DFT results

Q: What does PET-OMat-S (machine-learned potential) give for Co3Cu (No. 139)?
A: The volume of the unit cell (Z = 2) is 88.78 Å³ and the volume per atom is 11.10 Å³.

Task: estimate the DFT-PBE result for BaSrZr2O6 (No. 160).
Answer: conventional cell volume (hexagonal axes) 443.6 Å³ and number of formula units Z 3

Task: estimate the r²SCAN+rVV10 result for spinel CdAl2O4.
Answer: volume of the conventional unit cell 584.1 Å³ and number of atoms in the cell 56

Task: estimate the DFT-r2SCAN result for Ag2Cr2SiS6 (No. 12).
Answer: conventional cell volume (Z = 2) 438.9 Å³

Q: What does r²SCAN+rVV10 give for Rb6Au2H3Br (No. 12)?
A: The volume of the conventional unit cell (24 atoms) is 755.3 Å³.

Task: estimate the optB86b-vdW result for Pd3S4 (R-3m).
Answer: conventional cell volume (hexagonal axes, Z = 3) 363.1 Å³

Task: estimate the SevenNet-l3i5 (machine-learned potential) result for Sc2Zr2Ti3MnP4 (No. 35).
Answer: unit cell volume (48 atoms) 775.0 Å³

Q: What does rVV10 give for SbAs5P6 (No. 157)?
A: The volume of the unit cell is 295.6 Å³ and the number of atoms in the cell is 12.

Q: What does DFT-r2SCAN give for SrZr7Ta8C16 (P-1)?
A: The volume of the conventional unit cell is 392.0 Å³ and the number of atoms in the cell is 32.

Q: What does TM give for LaYO4 (P1)?
A: The volume of the conventional unit cell is 168.5 Å³ and the number of atoms in the cell is 12.

Task: estimate the DFT-r2SCAN result for BaMn2Sn2 (No. 139).
Answer: cell volume V 265.8 Å³, number of atoms in the cell 10 and volume per atom 26.58 Å³

Q: What does DFT-r2SCAN give for Rb4W4O13 (No. 123)?
A: The conventional cell volume (42 atoms) is 575.0 Å³.

Q: What does HSE06+D3(BJ) give for Au4S4IBr3 (No. 1)?
A: The conventional cell volume is 297.3 Å³, the number of formula units Z is 1 and the volume per atom is 24.77 Å³.

Q: What does vdW-DF2 give for SrCoAl6 (No. 123)?
A: The unit cell volume is 159.6 Å³ and the number of formula units Z is 1.

Q: What does optB86b-vdW give for monoclinic TcO2?
A: The conventional cell volume (12 atoms) is 127.4 Å³ and the volume per atom is 10.61 Å³.

Q: What does r²SCAN+rVV10 give for CsBeCrTe3 (Cmcm)?
A: The volume of the conventional unit cell (Z = 4) is 725.3 Å³.